When CaSO4 (Cmcm) is measured, the static permittivity is 6.5 (anhydrite). We ran r²SCAN on insoluble anhydrite (CaSO4) and found that its mean static permittivity is 6.7, its mean polar phonon is 60 meV and its mean phonon is 60 meV.